Calculated properties

PtCaBa (Pnma) | r²SCAN | total magnetic moment per formula unit 0.00 μB
cubic WSnO4 | HSE | total magnetic moment per formula unit 0.00 μB
Li3SbO6H6Cl2 (P321) | r2SCAN+rVV10 | total magnetic moment per formula unit 0.00 μB
In3Y2N5 (R3m) | r²SCAN (remark: the magnetic order is undecided) | total magnetic moment per formula unit 0.05 μB
BaTe (Cmcm) | r²SCAN | total magnetic moment per formula unit 0.00 μB
Sc4Ba3O9 (R-3m) | r2SCAN+rVV10 | total magnetic moment per formula unit 0.00 μB
KHoSe2 (R-3m) | r²SCAN (remark: other calculations of this phase find no net moment) | total magnetic moment per formula unit 4.0 μB
KSn2Br5 (I4/mcm) | r2SCAN+rVV10 | total magnetic moment per formula unit 0.00 μB
Co2NCl (P3m1) | MS2 (remark: another spin order may be lower) | total magnetic moment per formula unit 3.30 μB
GaMn3Ti2 (P63/mmc) | r²SCAN | total magnetic moment per formula unit 0.00 μB
GaCuK2S3 (C2/m) | r2SCANh | total magnetic moment per formula unit 0.00 μB
Cu2SiSe3 (Cc) | r2SCANh | total magnetic moment per formula unit 0.00 μB
Na2SrGeSb2(PO4)6 (C2/m) | r²SCAN | total magnetic moment per formula unit 0.00 μB
Zn3FeTi2 (R-3m) | GGA-PBEsol (remark: doubtful) | total magnetic moment per formula unit 0.00 μB
Mn2Co4Au2N (I4/mmm) | LDA (remark: another spin order may be lower) | total magnetic moment per formula unit 9.91 μB
VNaO3 (R-3) | r2SCAN+rVV10 | total magnetic moment per formula unit 0.00 μB
Mn4Sr8Ge7SiO4S24 (Cm) | r²SCAN | total magnetic moment per formula unit 0.00 μB
MnLiB4 (P6/mmm) | r²SCAN | total magnetic moment per formula unit 0.00 μB
InY3N (Pm-3m) | r2SCAN+rVV10 | total magnetic moment per formula unit 0.00 μB
Al4CoRhIr2 (P4/mmm) | LDA | total magnetic moment per formula unit 0.27 μB
Gd2Y2O4TeCl2 (I4/mmm) | r²SCAN | total magnetic moment per formula unit 0.00 μB
Ti5Ta2Si2N10 (R-3m) | r²SCAN (remark: the magnetic order is undecided) | total magnetic moment per formula unit 0.30 μB
TaNa3F8 (C2/c) | r²SCAN | total magnetic moment per formula unit 0.00 μB
PtHoSi (Pnma) | r²SCAN (remark: other calculations of this phase find no net moment) | total magnetic moment per formula unit 3.94 μB
MnCo2B3 (Pnma) | r²SCAN | total magnetic moment per formula unit 0.00 μB
Pd2Ba3 (R-3) | r²SCAN | total magnetic moment per formula unit 0.00 μB
V2MgSrNa2O8 (P-3m1) | r²SCAN | total magnetic moment per formula unit 0.00 μB
AlAg2Pd2 (I4/mmm) | r²SCAN | total magnetic moment per formula unit 0.00 μB
CuNa4O3 (Cc) | r²SCAN | total magnetic moment per formula unit 1.00 μB
GaCoB (Immm) | r²SCAN (remark: the magnetic order is undecided) | total magnetic moment per formula unit 0.00 μB
YNiGa4 (Cmcm) | GGA-PBE | total magnetic moment per formula unit 0.00 μB
MnZr4N2 (Cmcm) | r²SCAN | total magnetic moment per formula unit 0.00 μB